Simulation summary

AlAgLaSi2 [I4mm]
functional: LDA (VWN)
density of states within about 0.2 eV of the Fermi level: 0.265 states/eV per atom

CrGa2Se4 [P-3m1], on the lattice of CrGa2S4
functional: rVV10
density of states within about 0.2 eV of the Fermi level: 0.511 states/eV per atom
spin polarisation near the Fermi level: 9.29 %
largest spin moment on one atom: 2.787 μB

Ta5Fe [P4/mmm]
functional: GGA-PBEsol
density of states within about 0.2 eV of the Fermi level: 0.821 states/eV per atom
spin polarisation near the Fermi level: 5.33 %
shear modulus (Hill average): 69.57 GPa
Young's modulus (Hill average): 188.5 GPa
elastic constant C11: 304.9 GPa
elastic constant C12: 185.4 GPa

PdSe2 [P63/mmc]
functional: r2SCAN+D3(BJ)
density of states within about 0.2 eV of the Fermi level: 0.525 states/eV per atom
energy relative to the octahedral (1T) structure: 287.4 meV/atom

MgLuPd4In2 [R-3m]
functional: v2-sregTM
density of states within about 0.2 eV of the Fermi level: 0.370 states/eV per atom

Al3NiRu2 [P4/mmm], uniaxial [001] strain of +1.6%
functional: vdW-DF2
density of states within about 0.2 eV of the Fermi level: 0.525 states/eV per atom

In2Pt3W [P4/mmm], cell parameters taken from WNi3In2
functional: LAK
density of states within about 0.2 eV of the Fermi level: 0.470 states/eV per atom

PdPt5Ag2 [Immm], +1.6% uniaxial strain along [001]
functional: r2SCAN+SOC
density of states within about 0.2 eV of the Fermi level: 0.856 states/eV per atom

IrAl8 [I4/mmm], at 20 GPa
functional: GGA-PBEsol
density of states within about 0.2 eV of the Fermi level: 0.392 states/eV per atom

CoTiY2Si2 [P-4m2]
functional: WC
density of states within about 0.2 eV of the Fermi level: 1.259 states/eV per atom
largest spin moment on one atom: 0.000 μB

In6PtSr2 [P-3m1]
functional: rev-vdW-DF2
remark: doubtful
density of states within about 0.2 eV of the Fermi level: 0.602 states/eV per atom

Ga2Al [I4/mmm]
functional: WC
density of states within about 0.2 eV of the Fermi level: 0.383 states/eV per atom
mean Fermi velocity: 12.64 10⁵ m/s

Sn5Sr [Immm]
functional: GGA-PBEsol
density of states within about 0.2 eV of the Fermi level: 0.461 states/eV per atom

CaCdCu4 [F-43m]
functional: vdW-DF3-opt2
density of states within about 0.2 eV of the Fermi level: 0.581 states/eV per atom

ZrTe2 [P63mc]
functional: rVV10
density of states within about 0.2 eV of the Fermi level: 0.341 states/eV per atom
shear modulus (Hill average): 14.88 GPa
Young's modulus (Hill average): 38.01 GPa
elastic constant C11: 64.73 GPa
elastic constant C12: 16.12 GPa
elastic constant C13: 14.54 GPa

SnLa3C [Imm2], cell parameters taken from La3SnO
functional: GGA-PBEsol
density of states within about 0.2 eV of the Fermi level: 0.802 states/eV per atom
Drude plasma energy (mean over directions): 2.603 eV
resistivity times mean free path, ρλ (mean over directions): 21.04 10⁻¹⁶ Ω m²

NiBa4 [Fdd2], +1% biaxial strain parallel to (001)
functional: r²SCAN
density of states within about 0.2 eV of the Fermi level: 0.820 states/eV per atom
energy relative to the unstrained cell: 0.425 meV/atom
mean in-plane stress, positive in tension: 0.193 GPa

Cu2Co3 [R-3m]
functional: r²SCAN
density of states within about 0.2 eV of the Fermi level: 0.650 states/eV per atom
spin polarisation near the Fermi level: -59.61 %
largest spin moment on one atom: 1.896 μB

Zr2VSe3Te3 [P3m1]
functional: GGA-PBEsol
density of states within about 0.2 eV of the Fermi level: 0.456 states/eV per atom
spin polarisation near the Fermi level: 49.66 %
largest spin moment on one atom: 1.319 μB

InFeTi2, (110) thin film, ~8 Å thick, indexed on the ordered crystal's axes, outermost In replaced by Al
functional: LDA
density of states within about 0.2 eV of the Fermi level: 0.982 states/eV per atom

Sn3Ge4C [P3m1], at 6 GPa
functional: HISS
density of states within about 0.2 eV of the Fermi level: 0.069 states/eV per atom

Ta3CrW2C3 [P3m1], on the lattice of Ta3NbW2C3
functional: r²SCAN
density of states within about 0.2 eV of the Fermi level: 0.400 states/eV per atom
shear modulus (Hill average): 127.4 GPa
Young's modulus (Hill average): 319.9 GPa
elastic constant C11: 428.3 GPa
elastic constant C12: 124.5 GPa
elastic constant C13: 117.9 GPa

InZn2Hf3 [P4/mmm]
functional: r²SCAN
density of states within about 0.2 eV of the Fermi level: 0.728 states/eV per atom

PdRh2Si2 [P4/mbm]
functional: r2SCAN+rVV10
density of states within about 0.2 eV of the Fermi level: 0.371 states/eV per atom

NbSe4 [P4/mcc]
functional: SG4
density of states within about 0.2 eV of the Fermi level: 0.265 states/eV per atom

AlZn2CaSi, (100) thin film, t_film ≈ 12 Å, surface ∥ parent {100}_tet
functional: GGA-PBEsol
density of states within about 0.2 eV of the Fermi level: 0.362 states/eV per atom

AlV5 [Cmmm], cell parameters taken from Nb5Al
functional: HSE
density of states within about 0.2 eV of the Fermi level: 0.806 states/eV per atom

Au2ScMg, (110) thin film, thickness ≈ 9 Å, Ag substituted for the outermost Au
functional: r²SCAN
density of states within about 0.2 eV of the Fermi level: 0.571 states/eV per atom

Ti2C [Pnma], (100) surface, 5.0 Å film
functional: BEEF-vdW
density of states within about 0.2 eV of the Fermi level: 0.887 states/eV per atom

Au2MgGeO4 [I-4], cell parameters taken from MgAg2GeO4
functional: MS2
density of states within about 0.2 eV of the Fermi level: 0.404 states/eV per atom

AlSc3Si2 [Immm]
functional: LDA
density of states within about 0.2 eV of the Fermi level: 0.575 states/eV per atom
shear modulus (Hill average): 67.80 GPa
Young's modulus (Hill average): 166.5 GPa
Poisson's ratio (Hill average): 0.228
longitudinal speed of sound in a polycrystal: 7.531 km/s
transverse speed of sound in a polycrystal: 4.470 km/s

Y3PdNiCuGa3 [P-6], on the lattice of Y3PdNiCuAl3
functional: GGA-PBEsol
density of states within about 0.2 eV of the Fermi level: 0.756 states/eV per atom